We ran r2SCAN+rVV10 on a self-trapped electron in Zn3BeTe4 (P-43m) (remark: no self-trapped carrier was found) and found that its energy gain upon self-trapping is 0.00 eV.